{"formula": "LiPt2Au9", "sg": "P-3m1", "xc": "HSE06", "cell volume V (Z = 1) [Å³]": 201.9}